* amorphous Si0.94Sr0.06O0.48N0.974: r2SCAN+rVV10 (remark: a learned potential made the glass) S_vib at room temperature 1.41 k_B per atom, vibrational zero-point energy 107 meV atom⁻¹
* HfMn2Pt5 (I4/mmm, tetragonal): DFT-r2SCAN hull distance 36 meV atom⁻¹, cohesive energy per atom 6.07 eV atom⁻¹, DOS at the Fermi level 0.30 per eV per atom, band value of the electronic specific heat coefficient 5.60 mJ/(mol K²), volumetric mass density 17.02 g cm⁻³, ΔH_f (incl. SOC) -0.894 eV atom⁻¹
* YHfIn (P4/nmm): DFT-r2SCAN hull distance 72 meV atom⁻¹, cohesive energy per atom 4.64 eV atom⁻¹, DOS at the Fermi level 0.61 per eV per atom, band value of the electronic specific heat coefficient 4.29 mJ/(mol K²), volumetric mass density 8.05 g cm⁻³, ΔH_f (incl. SOC) -0.345 eV atom⁻¹
* Pt5Ni4Co (P4/mmm): PBEsol+DMFT γ_el 82.68 mJ/(mol K²)